First-principles data

When Ge3Pd4Si in Pmm2 is calculated with GGA-PBEsol, the unit cell volume is 155.5 Å³ and the number of formula units Z is 1.
When BeMg5P4 in P-3m1 is calculated with r²SCAN, the unit cell volume is 363.8 Å³ and the number of formula units Z is 2.
We ran GGA-PBE on rock-salt CdS in Fm-3m and found that its unit cell volume is 165.2 Å³, its number of atoms in the cell is 8 and its volume per atom is 20.65 Å³.
When AsIn4P2Sb in Amm2 is calculated with r²SCAN, the unit cell volume (16 atoms) is 459.0 Å³.